Crystal  Space group  Method  Remark  Result
Hg4MnTe4Se  I-4  r2SCAN+rVV10  -  total magnetic moment 0.00 μB/formula unit
La2BeB7  P4bm  r2SCAN  -  total magnetic moment 0.00 μB/formula unit
CrMnCo4Al2  P4/mmm  HSE06  doubtful: the cell isn't fully relaxed; another spin order may be lower  total magnetization per formula unit 11.96 μ_B
Co4RuAl3  P4mm  PBEsol  another spin order may be lower  magnetic moment 4.60 μB per formula unit
Rh2Si  Fm-3m  r2SCAN  -  magnetic moment 0.00 μB per formula unit
AgTl3  Pm-3m  r2SCAN  -  net magnetic moment 0.00 μB per formula unit
Ti4RhAu7  C2/m  r2SCAN  another spin order may be lower  total magnetic moment 4.93 μB per formula unit
Mn2ZnAs2  P-3m1  HSE06  in its own antiferromagnetic order  magnetic moment per formula unit 0.00 μB
YbMgS2  R-3m  r2SCAN  -  magnetic moment per formula unit 0.00 μB
monoclinic LiMnO2  C2/m  r2SCAN+U  -  total spin moment 0.00 μB per formula unit
Cs3Pb2CuF9  C2/m  r2SCAN+U  -  total magnetic moment 0.00 μB per formula unit
CoZn2In  Pmmn  r2SCAN+rVV10  -  magnetic moment per formula unit 0.00 μB
BaReF6  R-3m  r2SCAN  the magnetic order is undecided  total magnetization per formula unit 3.00 μ_B
LuAuSe2  P2/c  r2SCAN+rVV10  -  total spin moment per formula unit 0.00 μB
Ba4Fe4O11  Cmmm  r2SCAN  -  total magnetic moment 0.00 μB per formula unit
Zr5AgGa3  P63/mcm  r2SCAN  -  net magnetic moment 0.00 μB per formula unit
SrVZnF6  P312  LDA  -  magnetic moment 3.00 μB per formula unit
Sr2ZnS3  Pnma  r2SCAN+rVV10  -  total magnetization per formula unit 0.00 μ_B
Sr3Sn5  Cmcm  BEEF-vdW  -  net magnetic moment 0.00 μB per formula unit
Ti2Cu4Sn3  P3m1  r2SCAN  -  net moment per formula unit 0.00 μB
CaMn2Al2  I4/mmm  r2SCAN  -  magnetic moment 0.00 μB/formula unit
TlAuI3  C2/m  r2SCAN+rVV10  -  net moment per formula unit 0.00 μB
La5Ge3Se  P63/mcm  r2SCAN  -  magnetic moment 0.95 μB per formula unit
Cs4Sc4AsP7S28  P1  HSEsol  -  M_tot 0.00 μB per formula unit